Computed values

MACE-MPA-0 (machine-learned potential) run on RhNiAl₂ (P4/mmm) finished: cell volume (Z = 1) = 51.21 Å³
revPBE+D3(BJ) run on Hg₂AsCl (R3m) finished: unit-cell volume (hexagonal axes) = 361.5 Å³, number of formula units Z = 3
r²SCAN+D3(BJ)+SOC run on In₄SbBi₃ (P4̄3m) finished: unit cell volume (Z = 1) = 298.6 Å³
r²SCAN run on Hf₃In₂Ga (P6₃/mmc) finished: unit cell volume (Z = 2) = 255.4 Å³
GGA-PBEsol run on Pd₅Se₄ (P2₁/c) finished: conventional cell volume (Z = 2) = 328.3 Å³
r²SCAN+rVV10 run on Y₂ScH₃Te₃ (P6₃/mmc) finished: unit-cell volume = 334.4 Å³, number of atoms in the cell = 18
MACE-MPA-0 (machine-learned potential) run on Y₂Co₂IrRh (C2/m) (remark: not the ground state) finished: cell volume (12 atoms) = 203.2 Å³, volume per atom = 16.93 Å³
r²SCAN run on Mn₈Co₃Pt₅ (Pm3̄m) finished: unit cell volume (16 atoms) = 222.1 Å³
GGA-PBEsol run on CoNiAl₂ (Pm) finished: conventional cell volume = 96.19 Å³, number of atoms in the cell = 8
PET-OMat-S (machine-learned potential) run on TiV₂ (Fd3̄m) finished: unit cell volume = 359.9 Å³, number of formula units Z = 8
GGA-PBE run on HfNbC₂ (R3̄m) finished: conventional cell volume (hexagonal axes, 12 atoms) = 142.1 Å³
MACE-MPA-0 (machine-learned potential) run on HfSnSiGeO8 (Imm2) finished: volume of the unit cell = 256.1 Å³, number of formula units Z = 2